Computed values

| formula | space group | case | functional | remark | RPBE energy of N2 fragments coadsorbed on neighboring sites [eV] |
|---|---|---|---|---|---|
| Sc2Zn3Si | Pmc21 | (011) surface | RPBE | on the first side of (011), next to Sc, Si and Zn | -2.31 |